First-principles data

- BaAu(HF2)F4 (P-1, No. 2): DFT-r2SCAN n(F 2p) per atom summed over filled states 5.6, centroid of the occupied F 2p PDOS (E_VBM = 0) -2.41 eV
- Y3NiGe3 (C2/m): DFT-r2SCAN n(Ge 4p) per atom summed over filled states 3.0, occupied Ge 4p band centre relative to E_F -2.69 eV
- In2CrF8 (C2/m, No. 12): r²SCAN+U n(In 5s) per atom summed over filled states 0.4, centroid of the occupied In 5s PDOS (E_VBM = 0) -8.96 eV, n(In 5p) per atom summed over filled states 0.5, centroid of the occupied In 5p PDOS (E_VBM = 0) -7.31 eV, n(Cr 3d) per atom summed over filled states 4.3, centroid of the occupied Cr 3d PDOS (E_VBM = 0) -1.68 eV
- Cs4V2Se7 (C2/m, No. 12): r²SCAN+rVV10 n(Cs 5p) per atom summed over filled states 6.0, centroid of the occupied Cs 5p PDOS (E_VBM = 0) -8.28 eV, n(V 3d) per atom summed over filled states 3.8, centroid of the occupied V 3d PDOS (E_VBM = 0) -2.40 eV, n(Se 4p) per atom summed over filled states 4.7, centroid of the occupied Se 4p PDOS (E_VBM = 0) -1.94 eV
- Ti3V3Pd2 (R32, No. 155): DFT-r2SCAN n(Ti 3d) per atom summed over filled states 2.9, occupied Ti 3d band centre relative to E_F -1.58 eV, n(V 3d) per atom summed over filled states 3.9, occupied V 3d band centre relative to E_F -1.41 eV, n(Pd 4d) per atom summed over filled states 9.1, occupied Pd 4d band centre relative to E_F -4.09 eV
- SrScInCl6 (P-31c): r²SCAN+rVV10 n(Sc 3d) per atom summed over filled states 1.5, n(In 5s) per atom summed over filled states 2.0, centroid of the occupied In 5s PDOS (E_VBM = 0) -1.89 eV, n(In 5p) per atom summed over filled states 0.7, n(Cl 3p) per atom summed over filled states 5.6, centroid of the occupied Cl 3p PDOS (E_VBM = 0) -2.88 eV
- Sc8CuIn3 (P63mc, No. 186): DFT-r2SCAN n(Sc 3d) per atom summed over filled states 1.8, occupied Sc 3d band centre relative to E_F -1.39 eV, n(Cu 3d) per atom summed over filled states 9.6, occupied Cu 3d band centre relative to E_F -3.49 eV, n(In 5s) per atom summed over filled states 1.3, occupied In 5s band centre relative to E_F -6.01 eV
- TlBe2PuF8 (P-1, No. 2): r²SCAN+U n(Pu 5f) per atom summed over filled states 5.2, centroid of the occupied Pu 5f PDOS (E_VBM = 0) -0.61 eV, n(F 2p) per atom summed over filled states 5.6, centroid of the occupied F 2p PDOS (E_VBM = 0) -5.21 eV